Simulation summary

| compound | symmetry | case | theory | Δμ<sub>tot</sub> [μ_B] |
|---|---|---|---|---|
| MgGeTeO<sub>6</sub> | P-31c | V<sub>Te</sub> (q = 0), Te-rich limit | DFT-r2SCAN | 0.0 |
| strontium metavanadate (SrV<sub>2</sub>O<sub>6</sub>) | Pnma | Va<sub>O</sub> (q = 0), Wyckoff 4c, x = 0.28, y = 0.25, z = 0.28, oxygen-rich | DFT-r2SCAN | 0.0 |